Computed values

Task: estimate the r²SCAN+U result for rhombohedral CoLa₂O₁₂Sr₂W₂ (No. 166).
Answer: unit cell volume (hexagonal axes, 57 atoms) 724.5 Å³ and volume per atom 12.71 Å³